formula & symmetry & functional & result \\
\hline
Sr$_2$PtBON & P4/nmm & r²SCAN+rVV10 & magnetic moment 0.00 μB per atom \\
Zr2Mn3Sn & P63/mmc & DFT (r2SCAN) & electrons per atom (filled shells, Zr 4d) 3.2; band centre from the Fermi level (filled shells, Zr 4d) -1.64 eV; electrons per atom (filled shells, Mn 3d) 5.6; band centre from the Fermi level (filled shells, Mn 3d) -2.63 eV; electrons per atom (filled shells, Sn 5s) 1.4; band centre from the Fermi level (filled shells, Sn 5s) -8.42 eV \\